{"formula": "M-YTaO4", "sg": "C2/c", "case": "As substituting for O (3-fold site), 1 in 16", "xc": "OFR2", "calculated HOMO-LUMO energy gap ΔE_HL [eV]": 0.589}
{"formula": "wurtzite InP", "sg": "P63mc", "case": "Sb substituting for P, 25% Sb", "xc": "r²SCAN", "calculated HOMO-LUMO energy gap ΔE_HL [eV]": 0.000}
{"formula": "ZrIBr2", "sg": "#38", "case": "selenium-on-bromine substitution (Se_Br) (site 1 of 3), 1/16 substitution", "xc": "LDA", "calculated HOMO-LUMO energy gap ΔE_HL [eV]": 0.000}
{"formula": "Al2NP", "sg": "#156", "case": "tin-on-phosphorus substitution (Sn_P) (site 2 of 2), 1/8 substitution", "xc": "HSE06", "calculated HOMO-LUMO energy gap ΔE_HL [eV]": 0.000, "largest local magnetic moment (spin contribution) [μB]": 0.023}
{"formula": "MgCu2GeTe4", "sg": "I-42m", "case": "Pd substituting for Cu, 1 in 8", "xc": "AM05+U", "calculated HOMO-LUMO energy gap ΔE_HL [eV]": 0.000}
{"formula": "InAl5N3As3", "sg": "#8", "xc": "optB88-vdW", "calculated HOMO-LUMO energy gap ΔE_HL [eV]": 0.000}
{"formula": "In4AlAsSb4", "sg": "#1", "xc": "GAM", "calculated HOMO-LUMO energy gap ΔE_HL [eV]": 0.000}
{"formula": "Ag2HgSiSSe3", "sg": "Cm", "case": "As substituting for S, 1 in 4", "xc": "AM05", "calculated HOMO-LUMO energy gap ΔE_HL [eV]": 0.000}